When Hg4Zn2SeTe5 [Cm] is calculated with WC (remark: doubtful: it includes the strain energy of another functional's geometry), the energy of formation is -0.2 eV/atom.
When At2Br [C2, monoclinic] is calculated with DFT-LDA, the volume is 39 Å³/atom.
When Ba2Ge2Zn [C2/m, monoclinic] is calculated with DFT (r2SCAN), the interband ε2 (0.5 eV) is 17, the interband ε2 (0.75 eV) is 20, the interband ε2 (1 eV) is 15, the interband ε2 (1.25 eV) is 14, the interband ε2 (1.5 eV) is 13 and the interband ε2 (2 eV) is 14.
When Au4In3Pd2 [C2/c, monoclinic] is calculated with DFT (PBEsol), the energy of formation is -0.3 eV/atom.
We ran rMS-RPBEl on V4W [R-3m, rhombohedral] and found that its density of states within about 0.2 eV of the Fermi level is 1.463 states/eV per atom.
When PbS3 [P2_1/m, monoclinic] is calculated with r2SCAN + SOC (remark: The undoped crystal's own electrons and holes change the coefficient by 10 μV/K or more up to 10¹⁸ per cm³ at 600 K and up to 10¹⁹ at 900 K, and the second set's often at heavier doping and lower temperature too. Those values hang on the gap, and on giving electrons and holes the same relaxation time. r2SCAN usually makes a gap too narrow. HSE06 gives these bands a gap of 0.60 eV), the undoped Seebeck coefficient (300 K) is -65 μV/K, the undoped Seebeck coefficient (600 K) is -29 μV/K and the undoped Seebeck coefficient (900 K) is -12 μV/K.
We ran DFT (r2SCAN) on CoAuCuBi3 [P-3m1] (on the lattice of CoAuCuSn3) and found that its density of states within about 0.4 eV of the Fermi level is 0.488 states/eV per atom.
When a Mg_{Si}-Mg_{Si} pair in beta-trisilicon tetranitride [P6_3/m, hexagonal] is calculated with DFT (r2SCAN) (remark: Mg_Si–Mg_Si(-4) may not be converged), the lowest energy found relative to the nearest pair (charge -4, 3.89 Å apart) is -0.92 eV.
When CaBiGaO4 [Cmcm] is calculated with DFT (r2SCAN), the volume is 15 Å³/atom.
When a Sb_{Sn} center in AlCuSe4Sn [I-4, tetragonal] (defect formation energy minimized over growth conditions) is calculated with r2SCAN+rVV10 with HSE06 band edges, the formation energy with Fermi level at valence band top (charge +1) is -0.01 eV and the formation energy with Fermi level at valence band top (charge -1) is 1.75 eV.
When As2FeO7 [C2, monoclinic] is calculated with r2SCAN+U, the nearest neighbours (As–O) is 1.66 Å and the nearest neighbours (Fe–O) is 1.92 Å.
When Ca on Ti's site in CaTi2O5 [Pbam] (site 4h at 0.12 0.64 0.5) is calculated with hybrid DFT (HSE06), the transition level above valence band (+4/+3) is 0.44 eV, the transition level below conduction band (+4/+3) is 3.85 eV, the transition level above valence band (0/-2) is 1.33 eV and the transition level below conduction band (0/-2) is 2.96 eV.
We ran PET-OMat-S (machine-learned potential) on Co4NiPd3Si4 [I-42m] (on the lattice of Pt4NiPd3Si4) and found that its lowest optical phonon at the zone centre (negative if imaginary) is -98.35 cm⁻¹.
We ran r2SCAN with HSE06 band edges on a F_{O} center in O9Sr3W2 [C2/c, monoclinic] (8f (0.12, 0.48, 0.91)) (remark: further charges may be stable) and found that its zero phonon line (hole capture at charge 0) is 3.57 eV, its relaxation energy (hole capture at charge 0) is 1.03 eV, its mean phonon energy (hole capture at charge 0) is 77 meV, its lower bound on the Huang Rhys factor (hole capture at charge 0) is 13.3, its classical barrier to nonradiative capture (hole capture at charge 0) is 1.56 eV and its emission peak if radiative (hole capture at charge 0) is 2.54 eV.
When cesium molybdenyl iodate [Pna2_1, orthorhombic] is calculated with DFT (r2SCAN) (remark: signs depend on the cell's orientation), the Pockels coefficient (r33) is 35.1 pm/V, the Pockels coefficient (r42) is 4.22 pm/V, the Pockels coefficient (r23) is 3.02 pm/V, the Pockels coefficient (r51) is 2.39 pm/V and the Pockels coefficient (r13) is 0.69 pm/V.
When CuPd2Pt6 [P-6m2, hexagonal] is calculated with DFT (r2SCAN), the states at the Fermi level is 1.12 per eV per atom.
We ran r2SCAN+rVV10 on FRb3Se [Pm-3m, cubic] and found that its nearest neighbours (Rb–F) is 2.66 Å and its nearest neighbours (Rb–Se) is 3.77 Å.
When lutetium orthoarsenate [I4_1/a, tetragonal] is calculated with hybrid DFT (HSE06), the lattice constant a is 4.941 Å, the lattice constant c is 11.07 Å, the density is 7.716 g/cm³, the mean distance to the nearest neighbour is 1.793 Å and the mean distance from Lu to its 8 nearest neighbours is 2.332 Å.
When Mg3IO6 [R-3] is calculated with r2SCAN shifted to the HSE06 gap, the refractive index at 589 nm (across c) is 2.03 and the refractive index at 589 nm (along c) is 2.04.
When InMo3Se3 [P6_3/m, hexagonal] is calculated with HSE06 + SOC, the undoped conductivity over relaxation time (a, 300 K) is 0.43 ×10¹⁸ per Ω m s, the undoped conductivity over relaxation time (a, 600 K) is 0.41 ×10¹⁸ per Ω m s, the undoped conductivity over relaxation time (a, 900 K) is 0.43 ×10¹⁸ per Ω m s, the undoped conductivity over relaxation time (c, 300 K) is 200 ×10¹⁸ per Ω m s, the undoped conductivity over relaxation time (c, 600 K) is 220 ×10¹⁸ per Ω m s and the undoped conductivity over relaxation time (c, 900 K) is 230 ×10¹⁸ per Ω m s.
We ran r2SCAN + SOC on Nb2Co2Al [P4/mbm] and found that its orbital moments (spins along c, Co) is 0.039 μB and its orbital moments (spins along a, Co) is 0.039 μB.
We ran DFT (r2SCAN) on Ca2O6RhTi [P2_1/c, monoclinic] (T/K = 300) and found that its lattice thermal conductivity (a) is 6.0 W/(m K), its lattice thermal conductivity (b) is 6.0 W/(m K) and its lattice thermal conductivity (c) is 6.8 W/(m K).
We ran DFT (r2SCAN) on CuScSn [P6_3mc, hexagonal] and found that its bulk modulus is 93 GPa.
We ran DFT (r2SCAN) on NbWCr2 [Fm-3m] and found that its lattice constant a is 6.089 Å, its density is 11.20 g/cm³ and its mean distance to the nearest neighbour is 2.637 Å.